{"formula": "orthorhombic Ca5SrBa6", "sg": "Cmmm", "xc": "r²SCAN", "formation energy relative to the convex hull [meV per atom]": 22, "cohesive energy per atom [eV atom⁻¹]": 2.03, "ρ_calc [g/cm^3]": 2.75}
{"formula": "monoclinic Ag3OF2", "sg": "C2/m", "xc": "r²SCAN", "formation energy relative to the convex hull [meV per atom]": 44, "cohesive energy per atom [eV atom⁻¹]": 2.98, "ρ_calc [g/cm^3]": 7.41}